Computed values

| Crystal | Symmetry | Case | experimental value | Functional | Result |
|---|---|---|---|---|---|
| monoclinic U2Tl3NaS6 | C2/m | - | - | r²SCAN+rVV10 | Tl 6s partial density of states at the Fermi level per eV per Tl atom 0.003; Tl 6p partial density of states at the Fermi level per eV per Tl atom 0.025; U 6d partial density of states at the Fermi level per eV per U atom 0.11; U 5f partial density of states at the Fermi level per eV per U atom 1.61; S 3p partial density of states at the Fermi level per eV per S atom 0.047 |
| orthorhombic CoLaGe2 | Cmcm | - | - | DFT-r2SCAN | average DOS within approximately ±0.2 eV of the Fermi level 0.539 states/eV per atom |
| tetragonal Sn4Ir3RhLa2 | P-4m2 | - | - | DFT-r2SCAN | interband ε_2 at 3 eV 10; interband ε_2 at 5 eV 7.2 |
| B1 LuN(100) on a TiO2(100) (P42/mnm) substrate | - | - | - | r²SCAN+rVV10 with HSE06 band edges | ΔE_v (LuN relative to TiO2) 2.84 eV; ΔE_c (LuN relative to TiO2) 0.532 eV |
| monoclinic GaAl2P3O12 | C2 | - | - | DFT-r2SCAN | highest LO frequency of the IR-active modes 1240 1/cm |
| wurtzite BeO | - | -1.5% [0001] uniaxial strain | unstrained BeO (bromellite (wurtzite type), P63mc): refractive index = 1.719 (at 589 nm); unstrained BeO (wurtzite, P63mc): exciton binding energy = 175 meV, or 0.175 eV | HSE06+BSE | exciton binding energy (lowest direct state) 0.660 eV; photon energy of the first optically allowed exciton resonance 8.922 eV; n at 589 nm including e–h interaction 1.790 |
| hexagonal Ca5P3O12Br | P63/m | - | - | DFT-r2SCAN | high-frequency edge of the phonon DOS 1141 1/cm; centroid of the phonon DOS 427 1/cm; first-moment Debye temperature 818 K; max. phononic bandgap width 328 1/cm; zero-point energy (ZPE) 79.3 meV per atom; constant-volume specific heat (Cv, 298 K) 0.656 J g⁻¹ K⁻¹ |
| Ti0.5Mn0.5B2 | P6/mmm | chemically disordered alloy | - | DFT-r2SCAN | cell volume per atom 8.3 Å³ per atom |